Q: What does PBE+D3(BJ) give for monoclinic BiTaSe4 [Cm]?
A: The conventional cell volume is 301.1 Å³ and the number of formula units Z is 2.

Task: estimate the MS2 result for tetragonal ordered Cd0.5Zn0.5S [P-4m2].
Answer: cell volume V (4 atoms) 89.14 Å³ and volume per atom 22.28 Å³

Task: estimate the SCAN+rVV10 result for Te5Se3O16 [Pm].
Answer: cell volume V (24 atoms) 359.1 Å³

Task: estimate the HSE06 hybrid DFT result for tetragonal HfZrRu2Sb2 [P-4m2].
Answer: unit cell volume 123.5 Å³, number of formula units Z 1 and volume per atom 20.58 Å³

Task: estimate the r2SCAN meta-GGA result for ZrCoPdAl [F-43m].
Answer: cell volume V (16 atoms) 249.1 Å³

Q: What does r2SCAN meta-GGA give for tetragonal HgInAlTe4 [I-4]?
A: The unit cell volume (Z = 2) is 481.5 Å³.

Task: estimate the HSEsol result for Ca3MoO6 [P21/c].
Answer: unit cell volume 248.6 Å³, number of atoms in the cell 20 and volume per atom 12.43 Å³

Q: What does DFT (PBEsol) give for monoclinic LaY5As5P [Cm]?
A: The cell volume is 582.0 Å³ and the number of formula units Z is 2.